crystal; space group; functional; result
Ta₂IrB₂; P4/mbm; PBE; "unit-cell volume 120.8 Å³; number of formula units Z 2"
MnReF6; R-3; r2SCAN+U; "cell volume (hexagonal axes, 24 atoms) 340.1 Å³; volume per atom 14.17 Å³"
HfNbC; Cm; r²SCAN; "volume of the conventional unit cell 271.8 Å³; number of formula units Z 6"
AgAu₂Fe₄; Cmmm; PBEsol; "volume of the unit cell 197.2 Å³; number of atoms in the cell 14; volume per atom 14.09 Å³"
LaTi₂Si₂N; I4/mmm; HISS; "cell volume (12 atoms) 207.7 Å³; volume per atom 17.31 Å³"
Zr2P; P4/nmm; PBEsol; unit cell volume (6 atoms) 108.2 Å³
MgZnO₂; P3m1; LDA; "cell volume V 46.53 Å³; number of formula units Z 1; volume per atom 11.63 Å³"
lutetium oxycarbonate (Lu₂O₂(CO₃)); Cmcm; r²SCAN; "unit cell volume 367.7 Å³; number of atoms in the cell 32"
MgGaScSe₂STe; P1; r²SCAN; unit cell volume (7 atoms) 198.2 Å³
Cs₂SrSiO₄; P2₁/m; r²SCAN; volume of the conventional unit cell (16 atoms) 317.1 Å³
MgHg₃S₄; I4̄2m; PBEsol; "volume of the unit cell 395.3 Å³; number of formula units Z 2; volume per atom 24.71 Å³"
potassium tetrasilicate wadeite; -; r²SCAN; unit cell volume (30 atoms) 360.9 Å³